Computed values

compound	symmetry	system	theory	result	experiment
MnFeRe2O8	Cm	-	r2SCAN+U	mass per unit volume 7.68 g/cm^3; ΔE vs. competing phases 19 meV atom⁻¹	-
cubic barium titanium oxide	-	-	DFT (r2SCAN)	theoretical Eg^dir 2.391 eV	band gap 3.41 eV (thermal gap from high-temperature equilibrium conductivity (above 600 C), conductivity minimum vs PO2)
hexagonal NaY3SiS7	#173	-	r2SCANh	theoretical band gap Eg 3.18 eV	-
WSeTe	P-3m1	sheet, 3 layers	DFT (LDA)	energy of cleavage 0.23 J/m²	-
hexagonal ordered HfBr1.5Cl1.5	#189	-	r2SCAN+rVV10	net spin moment 0.00 μ_B/atom	-
cubic Co3AgN	#221	-	DFT (r2SCAN)	formation energy from the elements 0.10 eV per atom	-
trigonal Bi2C40(CO3)3	#143	-	r2SCAN+rVV10	mass per unit volume 3.42 g/cm^3; ΔE vs. competing phases 16 meV atom⁻¹; cohesion energy 7.07 eV per atom; electronic DOS g(EF) 0.00 per eV per atom	-
inverse spinel nickel manganite	#74	-	r2SCAN+rVV10	net spin moment 0.86 μ_B/atom	NiMn2O4 (phase not stated): saturation moment per atom 0.25 μB (4.2 K, cation distribution parameter y = 0.93)